Simulation summary

| crystal | symmetry | functional | result |
|---|---|---|---|
| Sr$_2$Ca$_6$Rh | Fm$\bar{3}$m | r2SCAN meta-GGA | 4d orbital population per Rh atom (occupied states) 9.2; band center ε_4d − E$_F$ of occupied Rh states -2.09 eV |
| Ni$_2$IrTe$_6$ | C2/m | r2SCAN+rVV10 | 5p orbital population per Te atom (occupied states) 4.1; band center ε_5p − E$_F$ of occupied Te states -3.62 eV |
| Hg1212 (Hg1212) | - | r2SCAN+U | 2p orbital population per O atom (occupied states) 5.3; VBM-referenced center of mass of the occupied O 2p partial DOS -2.63 eV |
| TiCoPt | Cmcm | r2SCAN meta-GGA | 3d orbital population per Ti atom (occupied states) 2.9; band center ε_3d − E$_F$ of occupied Ti states -2.45 eV; 3d orbital population per Co atom (occupied states) 7.8; band center ε_3d − E$_F$ of occupied Co states -2.19 eV; 5d orbital population per Pt atom (occupied states) 8.9; band center ε_5d − E$_F$ of occupied Pt states -4.16 eV |
| NbFeRhZn | F$\bar{4}$3m | r2SCAN meta-GGA | 3d orbital population per Zn atom (occupied states) 9.9; band center ε_3d − E$_F$ of occupied Zn states -7.12 eV |
| Y2Pt9Ge | P4/mmm | r2SCAN meta-GGA | 4p orbital population per Ge atom (occupied states) 2.5; band center ε_4p − E$_F$ of occupied Ge states -5.42 eV |
| ScTi$_3$Zn$_4$ | P4/mmm | r2SCAN meta-GGA | 3d orbital population per Sc atom (occupied states) 2.3; band center ε_3d − E$_F$ of occupied Sc states -1.65 eV; 3d orbital population per Ti atom (occupied states) 3.2; band center ε_3d − E$_F$ of occupied Ti states -1.37 eV; 3d orbital population per Zn atom (occupied states) 9.9; band center ε_3d − E$_F$ of occupied Zn states -7.28 eV |
| khibinskite (K$_2$ZrSi$_2$O$_7$) | - | r2SCAN meta-GGA | 2p orbital population per O atom (occupied states) 5.1; VBM-referenced center of mass of the occupied O 2p partial DOS -2.30 eV |
| C4H4ClNOS | P21/c | r2SCAN+rVV10 | 2p orbital population per C atom (occupied states) 2.6; VBM-referenced center of mass of the occupied C 2p partial DOS -5.41 eV; 1s orbital population per H atom (occupied states) 0.6; VBM-referenced center of mass of the occupied H 1s partial DOS -5.58 eV; 2p orbital population per O atom (occupied states) 4.7; VBM-referenced center of mass of the occupied O 2p partial DOS -3.12 eV |
| CaPt$_2$In$_2$ | P2$_1$/m | r2SCAN meta-GGA | 5d orbital population per Pt atom (occupied states) 9.2; band center ε_5d − E$_F$ of occupied Pt states -3.15 eV; 5s orbital population per In atom (occupied states) 1.3; band center ε_5s − E$_F$ of occupied In states -5.86 eV; 5p orbital population per In atom (occupied states) 2.2; band center ε_5p − E$_F$ of occupied In states -3.14 eV |
| BaRhAl | Pnma | r2SCAN meta-GGA | 5p orbital population per Ba atom (occupied states) 5.9; band center ε_5p − E$_F$ of occupied Ba states -13.70 eV; 4d orbital population per Rh atom (occupied states) 8.8; band center ε_4d − E$_F$ of occupied Rh states -2.22 eV; 3p orbital population per Al atom (occupied states) 2.1; band center ε_3p − E$_F$ of occupied Al states -2.86 eV |
| LiZrPdTl | F$\bar{4}$3m | r2SCAN meta-GGA | 4d orbital population per Zr atom (occupied states) 3.1; VBM-referenced center of mass of the occupied Zr 4d partial DOS -1.71 eV; 4d orbital population per Pd atom (occupied states) 9.2; VBM-referenced center of mass of the occupied Pd 4d partial DOS -3.42 eV; 6s orbital population per Tl atom (occupied states) 1.3; VBM-referenced center of mass of the occupied Tl 6s partial DOS -7.22 eV |
| Ti$_3$Ir$_2$Sn$_3$ | P$\bar{6}$2m | r2SCAN meta-GGA | 3d orbital population per Ti atom (occupied states) 2.9; band center ε_3d − E$_F$ of occupied Ti states -2.21 eV; 5d orbital population per Ir atom (occupied states) 8.0; band center ε_5d − E$_F$ of occupied Ir states -3.23 eV; 5s orbital population per Sn atom (occupied states) 1.4; band center ε_5s − E$_F$ of occupied Sn states -8.15 eV |
| C$_9$H$_{10}$NO$_9$Tb | P$\bar{1}$ | r2SCAN+rVV10 | 2p orbital population per C atom (occupied states) 2.4; VBM-referenced center of mass of the occupied C 2p partial DOS -5.45 eV; 2p orbital population per O atom (occupied states) 4.7; VBM-referenced center of mass of the occupied O 2p partial DOS -3.89 eV |
| Cs$_2$PaUS$_6$ | Fm$\bar{3}$m | r2SCAN+rVV10 | 5p orbital population per Cs atom (occupied states) 6.0; VBM-referenced center of mass of the occupied Cs 5p partial DOS -7.25 eV; 6d orbital population per Pa atom (occupied states) 2.8; 5f orbital population per Pa atom (occupied states) 1.7; VBM-referenced center of mass of the occupied Pa 5f partial DOS -1.55 eV; 6d orbital population per U atom (occupied states) 2.7 |
| RbOH·H$_2$O | Cmc2$_1$ | r2SCAN meta-GGA | 4p orbital population per Rb atom (occupied states) 6.0; VBM-referenced center of mass of the occupied Rb 4p partial DOS -8.80 eV; 2p orbital population per O atom (occupied states) 5.1; VBM-referenced center of mass of the occupied O 2p partial DOS -2.05 eV; 1s orbital population per H atom (occupied states) 0.4; VBM-referenced center of mass of the occupied H 1s partial DOS -5.61 eV |